r²SCAN+rVV10 predicts that tetragonal InGa2I3 in I4/mmm, #139 has a formation enthalpy of -0.33 eV per atom.

HSE06 predicts that tetragonal CaLaRu2Sn2 in P4mm, #99 (+1.5% (001) biaxial strain) has a density of states within about 0.2 eV of the Fermi energy of 0.429 states/eV per atom, an E_strained − E_unstrained of 6.320 meV per atom and an average in-plane stress (tensile positive) of 2.789 GPa.

r²SCAN+U gives monoclinic Na2CoTeO6 in Cc, #9 a mean combined spin moment of each Co atom and the polarization it induces of 1 Bohr magnetons.

r²SCAN+rVV10 predicts that rhombohedral K3Au3Sb2 in R-3m, #166 has an effective mass of electrons of 0.22 m_0.

r2SCAN gives ZrTaAlC in P-6m2 a mean ε2 over 800–2500 nm (interband only, no Drude term) of 30.

r2SCAN gives monoclinic HfTi2Ni2Pd2As4 in Pm, #6 a ρλ figure of merit along the worst transport axis of 187 ×10⁻¹⁶ Ω m².

r2SCAN gives Co3IrSb12 in R-3 an electric field gradient (EFG) V_zz at cobalt nuclei of -2.00 ×10²¹ V/m², an EFG asymmetry parameter η at the Co site of 0.36, a magnitude of e²qQ/h at the Co site of 20.3 MHz and a maximum cobalt nuclear quadrupole resonance (NQR) frequency of 4.29 MHz.

r2SCAN gives monoclinic Ti4Cu2Ga5 in P2/m, #10 a Ti 3d partial density of states at the Fermi level per eV per Ti atom of 1.17, a Cu 3d partial density of states at the Fermi level per eV per Cu atom of 0.15, a Ga 4s partial density of states at the Fermi level per eV per Ga atom of 0.019 and a Ga 4p partial density of states at the Fermi level per eV per Ga atom of 0.20.

r2SCAN gives the (010) facet of monoclinic Mg2TaN3 in C2/m, #12 (9.2 Å thick film) a valence band maximum below the vacuum level of 4.68 eV.

r²SCAN+rVV10 predicts that triclinic C16H20INO2 in P-1, #2 has an E_above_hull of 164 meV per atom, a cohesive energy of 4.72 eV per atom, a calculated density of 1.67 g/cc and a formation energy with SOC of -0.167 eV per atom.

r²SCAN+rVV10 predicts that GeNb2Te4 in P21/c has an E_above_hull of 0.0 meV per atom, a cohesive energy of 4.50 eV per atom, a calculated density of 6.90 g/cc and a formation energy with SOC of -0.543 eV per atom.

r2SCAN gives hexagonal Pd2CuZn3Al3 in P-62m, #189 an electron occupation of the 4d subshell per palladium atom of 9.4, an occupied Pd 4d band center relative to the Fermi level of -3.95 eV, an electron occupation of the 3d subshell per copper atom of 9.8, an occupied Cu 3d band center relative to the Fermi level of -3.62 eV, an electron occupation of the 3d subshell per zinc atom of 10 and an occupied Zn 3d band center relative to the Fermi level of -7.79 eV.

r2SCAN predicts that cubic FeRuIrAl in F-43m, #216 has a bulk modulus K of 246 GPa.

r²SCAN with HSE06 band edges predicts that substitutional Zr on the Y site (ZrY) in cubic YSc3O6 in Ia-3, #206 has an unpaired electron number in the q = +1 state of 0.00, an unpaired electron number in the q = 0 state of 1 and an unpaired electron number in the q = -1 state of 0.00.

HSE06 predicts that migration of the Mo interstitial in rhombohedral lanthanum aluminate (+2 charge state, unpaired electrons: 4) (remark: If the spin changes on the way, to 2 unpaired electrons, the barrier in r2SCAN could be as low as 0.89 eV; If the spin changes on the way, to 2 unpaired electrons, the barrier in HSE06 could be as low as 0.89 eV; If the spin changes on the way, to 0 unpaired electrons, the barrier in r2SCAN in the smaller cell could be as low as 1.03 eV; In r2SCAN, in the smaller cell, this record's own spin lies at only 1.24 eV at the highest saddle of the path with 0 unpaired electrons) has a migration barrier for 3D percolation of 2.15 eV.

r²SCAN with spin–orbit coupling predicts that monoclinic bismuth sulfide in C2/m, #12 (remark: The undoped crystal's own electrons and holes change the coefficient by 10 μV/K or more up to 10¹⁹ per cm³ at 600 K and up to 10²⁰ at 900 K, and the second set's often at heavier doping and lower temperature too. Those values, of which some even have their sign reversed, hang on the gap, and on giving electrons and holes the same relaxation time. r2SCAN usually makes a gap too narrow. HSE06 gives these bands a gap of 0.62 eV) has an intrinsic σ/τ at 300 K of 0.00073 ×10¹⁸ per Ω m s, an intrinsic σ/τ at 600 K of 0.097 ×10¹⁸ per Ω m s and an intrinsic σ/τ at 900 K of 0.61 ×10¹⁸ per Ω m s.

PET-OMat-S (machine-learned potential) predicts that monoclinic AgHg2InSe3S in Cm, #8 has a formation enthalpy of -0.28 eV per atom.

revTPSS predicts that chalcopyrite cadmium germanium arsenide has a second-order elastic constant C33 of 71.3 GPa, a second-order elastic constant C44 of 35.9 GPa and a second-order elastic constant C66 of 35.0 GPa. In experiments on it, the C33 is 83.4 GPa (tetragonal, single crystal, 298 K), the C44 is 42.1 GPa (tetragonal, single crystal, 298 K) and the C66 is 42.3 GPa (single crystal).

r2SCAN gives tetragonal YTa2Ga2 in I4/mmm, #139 an unscreened free-electron (Drude) plasma energy of 5.18 eV, a minimum Drude plasma frequency over polarization directions of 4.69 eV, a position of the lowest plasmon resonance of 16.33 eV, a solar absorptivity of the opaque material of 46 %, a visible light transmission (VLT) through a 10 nm film of 34 % and a width of the energy range where the principal components of Re ε differ in sign of 0.00 eV.

r2SCAN predicts that monoclinic Ba2Au2In in C2/c, #15 has an unscreened free-electron (Drude) plasma energy of 2.73 eV, a minimum Drude plasma frequency over polarization directions of 2.48 eV, a position of the lowest plasmon resonance of 7.47 eV, a quasi-static Q_LSPR (−ε_1/ε_2) at 633 nm of 0.58, a solar absorptivity of the opaque material of 40 % and a visible light transmission (VLT) through a 10 nm film of 38 %.

r²SCAN+rVV10 predicts that amorphous Ge27Se73 (remark: a learned potential made the glass) has a vibrational specific heat (harmonic, T = 500 K) of 0.316 J/(g K) and a vibrational specific heat (harmonic, T = 600 K) of 0.318 J/(g K).

r²SCAN+rVV10 with HSE06 band edges gives Pmc21 ScAlN2(110) [wurtzite (10-10)] on I-42m Cu2HgSiTe4(110) a band offset VBM(ScAlN2) − VBM(Cu2HgSiTe4) of -1.00 eV and a band offset CBM(ScAlN2) − CBM(Cu2HgSiTe4) of 2.51 eV.

r2SCAN gives VAlGe in Fdd2 an electron occupation of the 4p subshell per germanium atom of 2.9 and an occupied Ge 4p band center relative to the Fermi level of -3.72 eV.

PBEsol gives tetragonal VTaNbC3 in P4mm, #99 an atomic volume of 10.3 A^3/atom.